PET-MAD-S 1.6 (machine-learned potential) run on AsGa5Sb4 (space group Cm) finished: conventional cell volume = 553.8 Å³, number of atoms in the cell = 20, volume per atom = 27.69 Å³
rigid-ion Morse (force field) run on GeO6Si2 (space group C222) finished: unit cell volume (18 atoms) = 268.0 Å³, volume per atom = 14.89 Å³
rVV10 run on GaOTi (space group P4/nmm) finished: conventional cell volume (Z = 2) = 87.01 Å³
rVV10 run on Te2SbAsCl2 (space group Cm) finished: unit cell volume = 715.7 Å³, number of atoms in the cell = 24
PET-OMat-S (machine-learned potential) run on BeCd2Te3 (space group Cc) finished: cell volume V (24 atoms) = 744.2 Å³, volume per atom = 31.01 Å³
rVV10 run on Tl3InF4 (space group I4mm) finished: unit-cell volume = 338.3 Å³, number of formula units Z = 2
r2SCAN+rVV10 run on HgMg2S3 (space group Cmc2_1) finished: unit cell volume (24 atoms) = 563.0 Å³, volume per atom = 23.46 Å³
SCAN+rVV10 run on CuSb (space group Fm-3m) finished: volume of the unit cell = 151.4 Å³, number of formula units Z = 4
r²SCAN run on Co3NiSi4 (space group R3) finished: volume of the unit cell (hexagonal axes) = 255.3 Å³, number of formula units Z = 3
r²SCAN run on Ca2RuNbO6 (space group P21/c) finished: unit cell volume = 235.2 Å³, number of atoms in the cell = 20
r²SCAN run on beta-Al2O5Ti (space group Cmcm) finished: volume of the unit cell = 324.8 Å³, number of formula units Z = 4
vdW-DF-cx run on WB4 (space group P63/mmc) finished: cell volume = 82.70 Å³, number of formula units Z = 2
PET-OMAD-S (machine-learned potential) run on NbSn2 (space group I4/mmm) finished: volume of the conventional unit cell (Z = 2) = 121.7 Å³
r2SCAN+rVV10 run on Cl2FOP (space group P2_1/c) finished: cell volume V = 415.0 Å³, number of atoms in the cell = 20
PET-MAD-S 1.6 (machine-learned potential) run on CdHg3Mg4S2Se6 (space group Cm) finished: volume of the conventional unit cell = 865.9 Å³, number of formula units Z = 2
PBEsol run on NbO4Zr (space group R-3m) finished: volume of the conventional unit cell (hexagonal axes, Z = 3) = 188.4 Å³, volume per atom = 10.47 Å³
PBEsol run on Mg2BeZnS4 (space group R3m) finished: volume of the unit cell (hexagonal axes, 48 atoms) = 936.3 Å³
PBEsol run on CuCdInO3 (space group P3m1) finished: volume of the unit cell = 73.00 Å³, number of formula units Z = 1
r²SCAN run on Al2As7Y6 (space group R-3) finished: cell volume (hexagonal axes, Z = 3) = 1073 Å³, volume per atom = 23.85 Å³
OFR2 run on HfRh2Zn (space group P4/mmm) finished: volume of the unit cell = 59.11 Å³, number of atoms in the cell = 4
r²SCAN run on CuMn2PdSb2 (space group R3m) finished: conventional cell volume (hexagonal axes) = 349.9 Å³, number of atoms in the cell = 18, volume per atom = 19.44 Å³
HSE06 run on Co8Ge4Li3Zn (space group I4/mmm) finished: unit cell volume = 355.5 Å³, number of formula units Z = 2, volume per atom = 11.11 Å³
r²SCAN run on SSe2TeZn4 (space group P-4m2) finished: volume of the unit cell = 186.1 Å³, number of formula units Z = 1
SevenNet-l3i5 (machine-learned potential) run on Zr3NbIn2C2 (space group P3m1) finished: unit cell volume = 143.8 Å³, number of atoms in the cell = 8
r²SCAN run on Lu5Ni2Sb (space group I4/mcm) finished: conventional cell volume (Z = 4) = 715.8 Å³, volume per atom = 22.37 Å³
LDA run on PtSe (space group P4_2/mmc) finished: volume of the conventional unit cell (4 atoms) = 83.05 Å³, volume per atom = 20.76 Å³
r²SCAN run on L12 PbPd3 finished: unit cell volume (Z = 1) = 67.48 Å³
r²SCAN run on Pd2V (space group Immm) finished: cell volume (6 atoms) = 86.76 Å³
LAK run on Bi-I finished: unit-cell volume (hexagonal axes, 6 atoms) = 254.8 Å³, volume per atom = 42.47 Å³
PBE run on In2PSb (space group R3m) finished: conventional cell volume (hexagonal axes) = 375.7 Å³, number of formula units Z = 3
PET-OMat-S (machine-learned potential) run on BaO6SrTi2 (space group Fm-3m) (remark: doubtful: the cells may differ in a second way, such as a distortion that only some of them made, so their differences needn't come from the stated change) finished: volume of the conventional unit cell = 508.2 Å³, number of atoms in the cell = 40
r²SCAN run on HgIr2Se4 (space group P21/m) finished: unit cell volume (14 atoms) = 350.7 Å³